First-principles data

[LDA] Pd7Ni (space group Fm-3m) (remark: doubtful): unit-cell volume (32 atoms) = 440.7 Å³, volume per atom = 13.77 Å³
[PBEsol] BaPd2As2 (space group Fmmm): unit-cell volume (20 atoms) = 412.2 Å³
[r2SCAN] Sr6NiCu (space group P-31c): unit-cell volume = 686.9 Å³, number of atoms in the cell = 16, volume per atom = 42.93 Å³
[r²SCAN+rVV10] KCuTiTe3 (space group P21/m): unit-cell volume (12 atoms) = 334.1 Å³
[r²SCAN+rVV10] Cs4Ti2S7 (space group C2): unit-cell volume = 768.6 Å³, number of formula units Z = 2
[r²SCAN+D4] MgS (magnesium sulfide) (space group R3m): unit-cell volume (hexagonal axes) = 404.4 Å³, number of atoms in the cell = 18
[HSE06] Cu2SiO4 (space group I-42d) (remark: doubtful): unit-cell volume = 316.2 Å³, number of formula units Z = 4, volume per atom = 11.29 Å³
[AM05] MgSn2S2Se (space group Immm): unit-cell volume = 274.3 Å³, number of formula units Z = 2, volume per atom = 22.86 Å³
[r²SCAN+rVV10] Mg2(SO4)S (space group C2/m): unit-cell volume (Z = 20) = 2133 Å³
[r²SCAN+rVV10] Sr3MoO6 (space group R-3): unit-cell volume (hexagonal axes, 30 atoms) = 440.7 Å³
[SevenNet-0 (machine-learned potential)] Ni3Cu (space group I4/mmm): unit-cell volume = 88.21 Å³, number of formula units Z = 2
[PBEsol] perovskite potassium magnesium fluoride (space group Pm-3m): unit-cell volume = 63.62 Å³, number of formula units Z = 1, volume per atom = 12.72 Å³
[r2SCAN] Sr2Ru3O8 (space group C2/m): unit-cell volume = 359.6 Å³, number of formula units Z = 2
[HSE06] BiAlO3 (space group Amm2): unit-cell volume = 111.7 Å³, number of atoms in the cell = 10
[PBE] CdMnTe2 (space group P-3m1): unit-cell volume (Z = 1) = 107.3 Å³
[r2SCAN] MgPdAg (space group P-3m1): unit-cell volume (6 atoms) = 98.28 Å³
[r2SCAN] Sc8Ag2Zn (space group C2/m): unit-cell volume = 484.4 Å³, number of formula units Z = 2, volume per atom = 22.02 Å³
[PBEsol] Al2BNP2 (space group Cm): unit-cell volume = 166.1 Å³, number of formula units Z = 2
[PBEsol] Ru4FeAl5 (space group P4/mmm): unit-cell volume (Z = 1) = 128.9 Å³
[r²SCAN+U] CaMnO(SeO3) (space group P21/c): unit-cell volume (28 atoms) = 397.9 Å³
[r2SCAN] IrAl (space group P213): unit-cell volume (8 atoms) = 111.8 Å³, volume per atom = 13.98 Å³
[r2SCAN] Li4YbAs2 (space group R-3m): unit-cell volume (hexagonal axes, Z = 3) = 367.7 Å³
[HSEsol] Cd2SnO4 (space group Pbam): unit-cell volume (Z = 2) = 172.2 Å³
[SOGGA] MgTi2Pt3 (space group P4/mmm): unit-cell volume (6 atoms) = 89.91 Å³, volume per atom = 14.98 Å³
[TPSS] ScZrP (space group P4/nmm): unit-cell volume = 113.6 Å³, number of atoms in the cell = 6
[SevenNet-0 (machine-learned potential)] Ag5Al2 (space group R-3m): unit-cell volume (hexagonal axes) = 365.8 Å³, number of atoms in the cell = 21
[r²SCAN+rVV10] Ba(OH)2·H2O (space group Pnn2): unit-cell volume (16 atoms) = 164.0 Å³, volume per atom = 10.25 Å³
[PBEsol] NbIr2Al (space group Fm-3m): unit-cell volume (16 atoms) = 240.4 Å³
[PBEsol] CuAu-ordered GaAlAs2: unit-cell volume = 91.08 Å³, number of atoms in the cell = 4
[r2SCAN] Sc2RhPt3Si4 (space group P-4m2): unit-cell volume (10 atoms) = 159.9 Å³, volume per atom = 15.99 Å³
[HSE06] La2IrAg (space group P21/m): unit-cell volume = 217.1 Å³, number of formula units Z = 2, volume per atom = 27.14 Å³
[r²SCAN+rVV10] GdS (gadolinium monosulfide) (space group Fm-3m): unit-cell volume = 172.6 Å³, number of formula units Z = 4